Calculations on Al on Ga's site next to a vacancy of Zn in InGaZnO4 (P2/m) (an ordered alloy) with hybrid DFT (HSE06) (remark: Al_Ga–v_Zn can rearrange into a lower defect) yield a net spin moment at charge -2 of 0 Bohr magnetons. Calculations on Zr on Si's site in beta-Si3N4 (P63/m) with hybrid DFT (HSE06) yield a net spin moment at charge 0 of 0 Bohr magnetons and a net spin moment at charge -1 of 1 Bohr magnetons. With hybrid DFT (HSE06), we obtain for Ge on Y's site next to N on O's site in cubic Y2O3 (Ia-3) (remark: some electrons of Ge_Y–N_O(-3) may be the host's own) a net spin moment at charge -3 of 1 Bohr magnetons. Calculations on a substitutional Zn impurity at the Ga site in AsGa with hybrid DFT (HSE06) yield a net spin moment at charge -1 of 0 Bohr magnetons.